* cubic K4H3I (Pm-3m): DFT-PBEsol density ρ 1.869 g/cm3, mean NN distance 3.168 Å, a 6.336 Å, average bond length from I to its 6 closest atoms 3.168 Å, average bond length from H to its 6 closest atoms 3.168 Å
* orthorhombic BaCaGa4O8 (Imm2): DFT-r2SCAN density ρ 4.97 g/cm3, energy above the convex hull of competing phases -10 meV per atom, cohesive energy of the solid 5.20 eV/atom
* tetragonal Cu5AuTa2Se8 (P-42m): r2SCAN+rVV10 density ρ 6.85 g/cm3, energy above the convex hull of competing phases 14 meV per atom, cohesive energy of the solid 4.45 eV/atom
* RbK5Na4Lu14O26 (Pm): r2SCANh density ρ 7.49 g/cm3, energy above the convex hull of competing phases 52 meV per atom